Simulation summary

In1 Mo1 O3 (space group R3c), temperature: 300 / r²SCAN+U (remark: without scattering by spins) / maximum directional κL at 300 K from the r2SCAN+U phonon Boltzmann transport equation: 18.98 W/(m K) / average κL at 300 K without isotope scattering (r2SCAN+U, phonon BTE): 19.28 W/(m K) / lattice thermal conductivity along the a axis at 300 K from the Boltzmann transport equation with r2SCAN+U: 18.98 W/(m K) / r2SCAN+U phonon thermal conductivity in the b direction at 300 K from the Boltzmann transport equation: 18.98 W/(m K) / c-axis lattice thermal conductivity at 300 K from the Boltzmann transport equation with r2SCAN+U: 18.95 W/(m K)
Al1 Mo1 Nb1 O7 (space group Pnma) / r²SCAN+rVV10 / cell volume per atom: 14.3 Å3/atom
hexagonal lanthana (space group P-3m1), Si_{La}–Ge_{La} / HSE06 (remark: some electrons of Ge_La–Si_La(-4) may be the host's own; Ge_La–Si_La(-4) may not be converged; the host may rearrange around Ge_La–Si_La(-4)) / ε(4-/2-) − Ev: 5.24 eV / Ec − ε(4-/2-): 0.07 eV
In1 Pt6 Ta1 (space group P4/mmm) / r²SCAN / CIELAB lightness L*: 82 / CIE 1976 a* coordinate: 1 / b*: -4 / C*: 4
Ca3 Mg1 Te4 (space group Cmmm) / HSE06 / birefringence Δn (λ = 248 nm, HSE06 bands): 0.153 / index of refraction at λ = 248 nm (HSE06): 2.92
Pt1 Si2 (space group Pnnm) / r²SCAN / imaginary dielectric function ε2 (interband only) at 0.5 eV: 27 / imaginary dielectric function ε2 (interband only) at 0.75 eV: 23 / imaginary dielectric function ε2 (interband only) at 1 eV: 17 / imaginary dielectric function ε2 (interband only) at 1.25 eV: 11 / imaginary dielectric function ε2 (interband only) at 1.5 eV: 6.8 / imaginary dielectric function ε2 (interband only) at 2 eV: 7.1
Cd1 Hg1 Mg2 S4 (space group P-4m2) / r²SCAN / r2SCAN electronic dielectric constant: 5.03
Pd3CuGa2 (space group P4/mmm) / LDA / cell volume per atom: 13.4 Å3/atom
Ba1 La2 Mg1 Ru1 (space group P4/mmm) / r²SCAN / electric field gradient Vzz at Ba: 4.94 ×10²¹ V/m² / EFG asymmetry (Ba): 0.00 / Ba quadrupolar coupling constant CQ (absolute value): 28.2 MHz / highest Ba NQR frequency: 14.1 MHz / electric field gradient Vzz at La: -4.30 ×10²¹ V/m² / EFG asymmetry (La): 0.21
Al12 La1 O19 (space group P6_3mc) / r²SCAN / average Bader charge of La: 1.88 e / average Bader charge of Al: 2.57 e / average Bader charge of O: -1.72 e
Rb3MnO3 (space group P21/c), at 300 K / r²SCAN+U / frequency ω at which the normalized cumulative κL reaches 50%: 32 cm-1 / frequency ω at which the normalized cumulative κL reaches 90%: 268 cm-1
Ba1 Cu1 S3 Sc1 (space group Cmcm), Eu_{Cu} / r²SCAN with HSE06 band edges (remark: further charges may be stable) / no. of unpaired e⁻ (charge +1): 7
Y4ZnTe3 (space group Cmmm) / PBEsol+SOC / resistivity at 300 K with current parallel to a: 35 micro-ohm cm / resistivity ρb at T = 300 K: 44 micro-ohm cm / c-axis resistivity at 300 K: 56 micro-ohm cm
TiTa3N4 (space group Pm-3m) / r²SCAN / ε′(633 nm): -25 / Im(ε) at 633 nm: 6.1
Au2 Cr3 Hf4 O24 Si3 (space group P1) / r²SCAN / cell volume per atom: 15.5 Å3/atom
amorphous Si92Y8 oxynitride with 10% N / r²SCAN (remark: a learned potential made the glass) / ΔEf: -2.738 eV per atom